crystal	symmetry	theory	result
magnesium cadmium nitride (Mg₂CdN₂)	I4/mmm	r²SCAN-L	volume of the unit cell 128.3 Å³; number of formula units Z 2; volume per atom 12.83 Å³
AuLiCuPSe₄	I4̄	SCAN0	volume of the unit cell (Z = 2) 347.5 Å³
HfIr	Pmma	PET-OMAD-S (machine-learned potential)	volume of the unit cell 68.19 Å³; number of formula units Z 2; volume per atom 17.05 Å³
LaCuOS	P4/nmm	r2SCAN	volume of the unit cell 135.2 Å³; number of formula units Z 2; volume per atom 16.90 Å³
KNa5Sb2O8	P2	MACE-MPA-0+D3(BJ) (machine-learned potential)	volume of the unit cell 206.2 Å³; number of atoms in the cell 16
gallium niobium tungsten oxide (GaNbWO₆)	Cmmm	r2SCAN	volume of the unit cell (36 atoms) 392.4 Å³; volume per atom 10.90 Å³
TiWS₂Se₂	P6̄m2	GFN1-xTB (tight binding)	volume of the unit cell (6 atoms) 106.2 Å³
YbUSi₂O₇	C2	r²SCAN+U	volume of the unit cell 298.1 Å³; number of formula units Z 2
cobalt nickel indium antimonide (CoNi₂InSb)	P3m1	PBEsol	volume of the unit cell (5 atoms) 75.36 Å³
Hf₂CN	R3̄m	PET-MAD-S 1.6 (machine-learned potential)	volume of the unit cell (hexagonal axes) 145.1 Å³; number of formula units Z 3; volume per atom 12.09 Å³
Sc2Ge2Te5	P-3m1	rev-vdW-DF2	volume of the unit cell 256.8 Å³; number of atoms in the cell 9
FeCo₄Al₅ intermetallic	P4/mmm	EAM (force field)	volume of the unit cell (10 atoms) 131.1 Å³